Simulation summary

SnSiN2 in P-6m2 by rev-vdW-DF2 => lowest Γ-point phonon frequency excluding acoustic modes (imaginary reported as negative) -412.2 1/cm